crystal	symmetry	method	cell volume V (Z = 1) [Å³]
Li5PSe	No. 123	DFT-HSE06	104.7